CuAl2-type iron digermanide, uniaxial strain ε = -2.4% along [001]; PET-OMat-S (machine-learned potential); E(ε) − E(0) 6.563 meV per atom; σ (uniaxial, tension positive) -5.943 GPa
InAu₂La₅ in I4/mcm; DFT (r2SCAN); heat of formation -0.64 eV/atom
Fr4NaCl5 in R-3m; hybrid DFT (HSE06); calculated E_g (direct) 5.47 eV; bandgap calculated with spin–orbit coupling (SOC) 5.32 eV; calculated minimum direct band gap with spin-orbit coupling 5.39 eV
cubic diindium trioxide, +3% biaxial strain parallel to (111); DFT (PBEsol); E(ε) − E(0) 16.55 meV per atom; half-trace of the in-plane stress tensor (compression negative) 6.518 GPa